DFT results

Ho2Si2O7 (P21/c)
functional: r2SCAN
remark: 4f moments left out
net moment per formula unit: 0.00 μB

Pb3Br2F4 (I4/mmm)
functional: r2SCAN
magnetic moment: 0.00 μB/formula unit

Hf2MoTl (P4/mmm)
functional: r2SCAN
total spin moment: 0.00 μB per formula unit

Nd2Te3O12 (P-3m1)
functional: r2SCAN
remark: 4f moments left out
magnetic moment: 0.00 μB/formula unit

Gd2SCl4 (C2/c)
functional: HISS
remark: other calculations of this phase find no net moment
magnetic moment: 14.0 μB per formula unit

stannite CuZn2GaSe4
functional: r2SCAN
net magnetic moment: 0.00 μB per formula unit

K3Ba2US6 (C2/m)
functional: r²SCAN+rVV10
total spin moment per formula unit: 0.00 μB

CdZn4Te4S (Imm2)
functional: r²SCAN+rVV10
net moment per formula unit: 0.00 μB

B2 MnZn (Pm-3m)
functional: r2SCAN
total spin moment: 0.00 μB per formula unit

AgZnIn4 (I422)
functional: r2SCAN
magnetic moment: 0.00 μB per formula unit

HfTiRh2Sb2 (I-42d)
functional: r2SCAN
total spin moment: 0.00 μB per formula unit

LaMgAg (P-62m)
functional: r2SCAN
net moment per formula unit: 0.00 μB